Computed values

- Zr2TiRh3 in Immm: PBEsol unit-cell volume 199.9 Å³, number of atoms in the cell 12
- Na2Pb3S4 in C2/m: r²SCAN+rVV10 conventional cell volume (Z = 2) 486.2 Å³, volume per atom 27.01 Å³
- Ba9S2Br14 in P-3: r²SCAN+rVV10 unit cell volume (25 atoms) 983.2 Å³
- InAlN2 in P3m1: PET-OMat-S (machine-learned potential) unit cell volume 106.1 Å³, number of formula units Z 2
- AgInTe2 in I-42d: PET-OMat-S (machine-learned potential) unit cell volume (16 atoms) 561.3 Å³
- CoPdCu4Zn6 in I4/mmm: HISS cell volume V (Z = 2) 308.8 Å³
- Ti2V2C3N in Cmmm: r²SCAN volume of the conventional unit cell (16 atoms) 150.9 Å³
- Bi2Po3 in C2/m: r²SCAN+D4 cell volume 751.8 Å³, number of atoms in the cell 20
- Zr2Ru3In in P4/mmm: PBEsol unit cell volume 99.93 Å³, number of atoms in the cell 6, volume per atom 16.66 Å³
- perovskite LaYO3: r²SCAN+rVV10 cell volume V (20 atoms) 302.8 Å³, volume per atom 15.14 Å³
- Pb7Se6Te in R3m: PBEsol unit cell volume (hexagonal axes) 1572 Å³, number of atoms in the cell 42
- PdPtHg2Bi2 in P-1: r²SCAN+rVV10 cell volume V (60 atoms) 1367 Å³
- Ba2(O2)2·H2O in Fmm2: r²SCAN volume of the unit cell 527.8 Å³, number of atoms in the cell 36
- BaIr in Pnma: r²SCAN unit-cell volume 245.5 Å³, number of formula units Z 4
- MgP4 in P21/c: r²SCAN+rVV10 unit cell volume 195.2 Å³, number of atoms in the cell 10, volume per atom 19.52 Å³
- Bi2InSbSTe5 in Pm: r²SCAN+D3(BJ) conventional cell volume 321.1 Å³, number of formula units Z 1
- Pu2Pd2In in P4/mbm: PET-OMat-S (machine-learned potential) (remark: not the ground state) unit cell volume (Z = 2) 227.9 Å³
- Sc2InGaN4 in Pmm2: PBE unit-cell volume 92.56 Å³, number of formula units Z 1
- MnFe2In3 in P4/mmm: PET-OMat-S (machine-learned potential) (remark: not the ground state) volume of the conventional unit cell (Z = 1) 101.3 Å³
- GeSe2 in Pmc21: r²SCAN+rVV10 unit-cell volume 159.1 Å³, number of formula units Z 2
- Zr2Co2Ag in C2/m: HSE06 (remark: doubtful: it relaxed to a cell whose proportions differ from the given one's by over 8%) unit-cell volume (10 atoms) 176.1 Å³
- TiTaNb2N4 in P4/mmm: PET-OMat-S (machine-learned potential) volume of the unit cell 85.46 Å³, number of formula units Z 1, volume per atom 10.68 Å³
- Ti3Zn2In in P4/mmm: r²SCAN unit cell volume 100.0 Å³, number of atoms in the cell 6
- Li3BiSe4 in I-42m: PBEsol unit cell volume 404.6 Å³, number of formula units Z 2
- Na4Li2SnO5 in I4mm: r²SCAN conventional cell volume 275.0 Å³, number of atoms in the cell 24
- Au2In in P6_3/mmc: r²SCAN cell volume V 115.1 Å³, number of atoms in the cell 6
- Li2PdH2 in I4/mmm: r²SCAN unit cell volume (10 atoms) 97.90 Å³
- TaZr3CN3 in P4mm: HSE06 unit cell volume 93.82 Å³, number of atoms in the cell 8
- ordered Mg0.25Zn0.75Te in P3m1: PET-OMat-S (machine-learned potential) cell volume 246.4 Å³, number of atoms in the cell 8
- A15 V3Co: MACE-MPA-0 (machine-learned potential) unit-cell volume (8 atoms) 98.93 Å³, volume per atom 12.37 Å³
- LuAlCl6 in C2: r²SCAN+D3(BJ)-ATM+SOC unit cell volume 408.3 Å³, number of atoms in the cell 16
- PtNiSi2 in P4mm: PBE unit-cell volume 53.58 Å³, number of atoms in the cell 4, volume per atom 13.40 Å³